| Crystal | Space group | Theory | Result |
|---|---|---|---|
| wurtzite ZnSe | P6<sub>3</sub>mc | PET-OMat-S (machine-learned potential) | volume of the unit cell 94.59 Å³; number of formula units Z 2 |
| La5Pt2 | C2/c | DFT-r2SCAN | volume of the unit cell 885.9 Å³; number of atoms in the cell 28 |
| Sc-Mn-Ni compound Sc<sub>6</sub>MnNi | P-4 | DFT-r2SCAN | volume of the unit cell (Z = 4) 683.5 Å³; volume per atom 21.36 Å³ |
| Pt<sub>3</sub>Se<sub>4</sub> (platinum selenide) | R-3m | optB86b-vdW | volume of the unit cell (hexagonal axes) 421.5 Å³; number of formula units Z 3; volume per atom 20.07 Å³ |